Simulation summary

DFT-r2SCAN gives tetragonal AlAgCu₂ intermetallic [P4mm] a 300 K lattice-scattering resistivity in the basal plane of 5.221 μΩ-cm, an e-ph resistivity at 300 K (I ∥ c) of 5.864 μΩ-cm, an electron-phonon mass enhancement parameter λ of 0.296 and an electronic MFP λ_e (T = 300 K) of 16.36 nm.
DFT-r2SCAN gives trigonal Ti₄Si₂CN [P3̄m1] a 300 K lattice-scattering resistivity in the basal plane of 13.27 μΩ-cm, an e-ph resistivity at 300 K (I ∥ c) of 31.22 μΩ-cm, an electron-phonon mass enhancement parameter λ of 0.361 and an electronic MFP λ_e (T = 300 K) of 7.588 nm.
DFT-r2SCAN predicts that tetragonal TaPt intermetallic [P4/mmm] has a 300 K lattice-scattering resistivity in the basal plane of 10.27 μΩ-cm, an e-ph resistivity at 300 K (I ∥ c) of 9.436 μΩ-cm, an electron-phonon mass enhancement parameter λ of 0.335 and an electronic MFP λ_e (T = 300 K) of 10.13 nm.
DFT-r2SCAN gives rhombohedral LaNiSi₂ (lanthanum nickel silicide) [R3m] (keeping the SrNiSi₂ lattice) a 300 K lattice-scattering resistivity in the basal plane of 32.42 μΩ-cm, an e-ph resistivity at 300 K (I ∥ c) of 47.29 μΩ-cm, an electron-phonon mass enhancement parameter λ of 0.413 and an electronic MFP λ_e (T = 300 K) of 5.293 nm.